Calculated properties

hexagonal Bi$_2$PtLa$_6$ (P$\bar{6}$2m, hexagonal) | r2SCAN+rVV10 | electric field gradient V$_{zz}$ at Bi 2.44 ×10²¹ V/m² | abs(C$_Q$) for Bi 24.9 MHz | position of the highest-frequency peak in the bismuth NQR spectrum 4.13 MHz
rhombohedral ScYS$_2$ (R$\bar{3}$m, rhombohedral) | r²SCAN | electric field gradient V$_{zz}$ at Y -0.49 ×10²¹ V/m² | Y-site field-gradient asymmetry parameter 0.00 | electric field gradient V$_{zz}$ at Sc 0.07 ×10²¹ V/m² | Sc-site field-gradient asymmetry parameter 0.00 | abs(C$_Q$) for Sc 0.389 MHz | position of the highest-frequency peak in the scandium NQR spectrum 0.083 MHz
BaAuZnSn2 (I-4m2) | r²SCAN | electric field gradient V$_{zz}$ at Ba 0.75 ×10²¹ V/m² | Ba-site field-gradient asymmetry parameter 0.00 | abs(C$_Q$) for Ba 4.27 MHz | position of the highest-frequency peak in the barium NQR spectrum 2.13 MHz | electric field gradient V$_{zz}$ at Zn -2.82 ×10²¹ V/m² | Zn-site field-gradient asymmetry parameter 0.00
triclinic Au$_4$CuSi (P$\bar{1}$, triclinic) | r²SCAN | electric field gradient V$_{zz}$ at Cu 1.05 ×10²¹ V/m² | Cu-site field-gradient asymmetry parameter 0.91 | abs(C$_Q$) for Cu 5.60 MHz | position of the highest-frequency peak in the copper NQR spectrum 3.17 MHz | electric field gradient V$_{zz}$ at Si 1.54 ×10²¹ V/m² | Si-site field-gradient asymmetry parameter 0.96
triclinic C$_8$H$_{15}$NO$_2$ (P$\bar{1}$, triclinic) | r2SCAN+rVV10 | electric field gradient V$_{zz}$ at N 2.61 ×10²¹ V/m² | N-site field-gradient asymmetry parameter 0.14 | abs(C$_Q$) for N 1.29 MHz | position of the highest-frequency peak in the nitrogen NQR spectrum 1.01 MHz
Zr4C3Sb (P63/mmc) | r²SCAN | electric field gradient V$_{zz}$ at Sb -23.9 ×10²¹ V/m² | Sb-site field-gradient asymmetry parameter 0.00 | abs(C$_Q$) for Sb 314 MHz | position of the highest-frequency peak in the antimony NQR spectrum 94.1 MHz
tetragonal Cu$_2$AcLa$_3$O$_8$ (P4mm, tetragonal) | r2SCAN+U | electric field gradient V$_{zz}$ at Ac -18.4 ×10²¹ V/m² | Ac-site field-gradient asymmetry parameter 0.00
monoclinic AuLaBaSe$_3$ (P2$_1$/m, monoclinic) | r2SCAN+rVV10 | electric field gradient V$_{zz}$ at Ba 3.25 ×10²¹ V/m² | Ba-site field-gradient asymmetry parameter 0.37 | abs(C$_Q$) for Ba 18.5 MHz | position of the highest-frequency peak in the barium NQR spectrum 9.48 MHz | electric field gradient V$_{zz}$ at La 2.77 ×10²¹ V/m² | La-site field-gradient asymmetry parameter 0.88
orthorhombic Bi$_2$In$_3$Mg$_8$ (Cmmm, orthorhombic) | r²SCAN | electric field gradient V$_{zz}$ at Bi 14.1 ×10²¹ V/m² | Bi-site field-gradient asymmetry parameter 0.72 | abs(C$_Q$) for Bi 144 MHz | position of the highest-frequency peak in the bismuth NQR spectrum 22.9 MHz
rhombohedral Ga$_3$LiFr$_2$F$_{12}$ (R$\bar{3}$m, rhombohedral) | r²SCAN | electric field gradient V$_{zz}$ at Fr 2.95 ×10²¹ V/m² | Fr-site field-gradient asymmetry parameter 0.00 | electric field gradient V$_{zz}$ at Li -0.017 ×10²¹ V/m² | Li-site field-gradient asymmetry parameter 0.00 | abs(C$_Q$) for Li 0.017 MHz | position of the highest-frequency peak in the lithium NQR spectrum 0.008 MHz
LaRhGa4Ge2 (P4/mmm) | r²SCAN | electric field gradient V$_{zz}$ at Ga 9.42 ×10²¹ V/m² | Ga-site field-gradient asymmetry parameter 0.56 | abs(C$_Q$) for Ga 38.9 MHz | position of the highest-frequency peak in the gallium NQR spectrum 20.5 MHz | electric field gradient V$_{zz}$ at Ge 0.75 ×10²¹ V/m² | Ge-site field-gradient asymmetry parameter 0.00
rhombohedral SrNiS$_2$O$_8$ (R$\bar{3}$, rhombohedral) | r2SCAN+U | electric field gradient V$_{zz}$ at Sr 2.48 ×10²¹ V/m² | Sr-site field-gradient asymmetry parameter 0.00 | abs(C$_Q$) for Sr 18.3 MHz | position of the highest-frequency peak in the strontium NQR spectrum 3.05 MHz | electric field gradient V$_{zz}$ at Ni -0.56 ×10²¹ V/m² | Ni-site field-gradient asymmetry parameter 0.00
tetragonal AlBiTeCl$_4$ (I$\bar{4}$, tetragonal) | r2SCAN+rVV10 | electric field gradient V$_{zz}$ at Bi -20.6 ×10²¹ V/m² | Bi-site field-gradient asymmetry parameter 0.55 | abs(C$_Q$) for Bi 211 MHz | position of the highest-frequency peak in the bismuth NQR spectrum 34.2 MHz | electric field gradient V$_{zz}$ at Al -1.03 ×10²¹ V/m² | Al-site field-gradient asymmetry parameter 0.71
trigonal Ag$_4$CuPd$_7$ (P$\bar{3}$m1, trigonal) | r²SCAN | electric field gradient V$_{zz}$ at Cu -1.74 ×10²¹ V/m² | Cu-site field-gradient asymmetry parameter 0.00 | abs(C$_Q$) for Cu 9.24 MHz | position of the highest-frequency peak in the copper NQR spectrum 4.62 MHz
Tm2Te4SO14 (P-1) | r²SCAN | electric field gradient V$_{zz}$ at S -1.35 ×10²¹ V/m² | S-site field-gradient asymmetry parameter 0.42 | abs(C$_Q$) for S 2.27 MHz | position of the highest-frequency peak in the sulfur NQR spectrum 1.17 MHz
orthorhombic K$_5$OBr$_2$Cl (Immm, orthorhombic) | r2SCAN+rVV10 | electric field gradient V$_{zz}$ at O -2.00 ×10²¹ V/m² | O-site field-gradient asymmetry parameter 0.37 | abs(C$_Q$) for O 1.24 MHz | position of the highest-frequency peak in the oxygen NQR spectrum 0.362 MHz | electric field gradient V$_{zz}$ at Br 0.60 ×10²¹ V/m² | Br-site field-gradient asymmetry parameter 0.45
Pb4FeSb6S14 (P21/c) | r²SCAN | electric field gradient V$_{zz}$ at Fe 9.43 ×10²¹ V/m² | Fe-site field-gradient asymmetry parameter 0.20
tetragonal SnGaAu$_2$Sr (P4/nmm, tetragonal) | r²SCAN | electric field gradient V$_{zz}$ at Sr 1.32 ×10²¹ V/m² | Sr-site field-gradient asymmetry parameter 0.00 | abs(C$_Q$) for Sr 9.75 MHz | position of the highest-frequency peak in the strontium NQR spectrum 1.62 MHz | electric field gradient V$_{zz}$ at Ga -2.51 ×10²¹ V/m² | Ga-site field-gradient asymmetry parameter 0.00
trigonal TaPaBaO$_6$ (P$\bar{3}$1c, trigonal) | r²SCAN | electric field gradient V$_{zz}$ at Ba -2.58 ×10²¹ V/m² | Ba-site field-gradient asymmetry parameter 0.00 | abs(C$_Q$) for Ba 14.7 MHz | position of the highest-frequency peak in the barium NQR spectrum 7.36 MHz | electric field gradient V$_{zz}$ at Pa 41.2 ×10²¹ V/m² | Pa-site field-gradient asymmetry parameter 0.00
rhombohedral AlZrPd$_2$ (R$\bar{3}$m, rhombohedral) | r²SCAN | electric field gradient V$_{zz}$ at Pd 3.92 ×10²¹ V/m² | Pd-site field-gradient asymmetry parameter 0.00 | abs(C$_Q$) for Pd 62.6 MHz | position of the highest-frequency peak in the palladium NQR spectrum 18.8 MHz | electric field gradient V$_{zz}$ at Zr -4.08 ×10²¹ V/m² | Zr-site field-gradient asymmetry parameter 0.00
hexagonal In$_2$ZnSr$_3$Ba$_3$ (P$\bar{6}$2m, hexagonal) | r²SCAN | electric field gradient V$_{zz}$ at Ba 3.76 ×10²¹ V/m² | Ba-site field-gradient asymmetry parameter 0.20 | abs(C$_Q$) for Ba 21.4 MHz | position of the highest-frequency peak in the barium NQR spectrum 10.8 MHz | electric field gradient V$_{zz}$ at Sr 6.36 ×10²¹ V/m² | Sr-site field-gradient asymmetry parameter 0.09
rhombohedral CsBrF$_2$ (R$\bar{3}$m, rhombohedral) | r²SCAN | electric field gradient V$_{zz}$ at Cs 12.2 ×10²¹ V/m² | Cs-site field-gradient asymmetry parameter 0.00 | abs(C$_Q$) for Cs 1.01 MHz | position of the highest-frequency peak in the cesium NQR spectrum 0.217 MHz | electric field gradient V$_{zz}$ at Br 145 ×10²¹ V/m² | Br-site field-gradient asymmetry parameter 0.00
orthorhombic BiAg$_5$ (Cmmm, orthorhombic) | r²SCAN | electric field gradient V$_{zz}$ at Bi 11.9 ×10²¹ V/m² | Bi-site field-gradient asymmetry parameter 0.02 | abs(C$_Q$) for Bi 121 MHz | position of the highest-frequency peak in the bismuth NQR spectrum 20.2 MHz
monoclinic Sc$_6$PdSe$_3$S$_2$ (C2/m, monoclinic) | r²SCAN | electric field gradient V$_{zz}$ at S -0.24 ×10²¹ V/m² | S-site field-gradient asymmetry parameter 0.22 | abs(C$_Q$) for S 0.397 MHz | position of the highest-frequency peak in the sulfur NQR spectrum 0.200 MHz
tetragonal GaIr$_2$BaP (I4mm, tetragonal) | r²SCAN | electric field gradient V$_{zz}$ at Ba -12.9 ×10²¹ V/m² | Ba-site field-gradient asymmetry parameter 0.00 | abs(C$_Q$) for Ba 73.8 MHz | position of the highest-frequency peak in the barium NQR spectrum 36.9 MHz | electric field gradient V$_{zz}$ at Ga 2.28 ×10²¹ V/m² | Ga-site field-gradient asymmetry parameter 0.00
orthorhombic NiY$_2$BaO$_5$ (Immm, orthorhombic) | r2SCAN+U | electric field gradient V$_{zz}$ at Ni -13.1 ×10²¹ V/m² | Ni-site field-gradient asymmetry parameter 0.04 | abs(C$_Q$) for Ni 51.2 MHz | position of the highest-frequency peak in the nickel NQR spectrum 25.6 MHz
monoclinic AuKPSe$_2$S (C2/m, monoclinic) | r2SCAN+rVV10 | electric field gradient V$_{zz}$ at K 0.23 ×10²¹ V/m² | K-site field-gradient asymmetry parameter 0.68 | abs(C$_Q$) for K 0.332 MHz | position of the highest-frequency peak in the potassium NQR spectrum 0.178 MHz | electric field gradient V$_{zz}$ at P -1.90 ×10²¹ V/m² | P-site field-gradient asymmetry parameter 0.17
rhombohedral YAsO$_3$ (R3m, rhombohedral) | r²SCAN | electric field gradient V$_{zz}$ at Y 7.96 ×10²¹ V/m² | Y-site field-gradient asymmetry parameter 0.00 | electric field gradient V$_{zz}$ at As -28.0 ×10²¹ V/m² | As-site field-gradient asymmetry parameter 0.00 | abs(C$_Q$) for As 211 MHz | position of the highest-frequency peak in the arsenic NQR spectrum 105 MHz
FrLi$_2$I$_3$ (P-4m2, #115) | r2SCAN+rVV10 | electric field gradient V$_{zz}$ at Fr -5.83 ×10²¹ V/m² | Fr-site field-gradient asymmetry parameter 0.00 | electric field gradient V$_{zz}$ at Li 0.018 ×10²¹ V/m² | Li-site field-gradient asymmetry parameter 0.68 | abs(C$_Q$) for Li 0.018 MHz | position of the highest-frequency peak in the lithium NQR spectrum 0.010 MHz
orthorhombic Sn$_3$Ga$_3$Y$_2$ (Pmmm, orthorhombic) | r²SCAN | electric field gradient V$_{zz}$ at Y -1.40 ×10²¹ V/m² | Y-site field-gradient asymmetry parameter 0.65
monoclinic C$_{13}$H$_{21}$NO$_4$S (C2, monoclinic) | r2SCAN+rVV10 | electric field gradient V$_{zz}$ at N -11.6 ×10²¹ V/m² | N-site field-gradient asymmetry parameter 0.20 | abs(C$_Q$) for N 5.74 MHz | position of the highest-frequency peak in the nitrogen NQR spectrum 4.59 MHz | electric field gradient V$_{zz}$ at S 3.60 ×10²¹ V/m² | S-site field-gradient asymmetry parameter 0.64
triclinic C$_{20}$H$_{22}$F$_6$S$_2$Sb (P$\bar{1}$, triclinic) | r2SCAN+rVV10 | electric field gradient V$_{zz}$ at Sb 0.95 ×10²¹ V/m² | Sb-site field-gradient asymmetry parameter 0.86 | abs(C$_Q$) for Sb 12.5 MHz | position of the highest-frequency peak in the antimony NQR spectrum 3.39 MHz | electric field gradient V$_{zz}$ at S 17.1 ×10²¹ V/m² | S-site field-gradient asymmetry parameter 0.61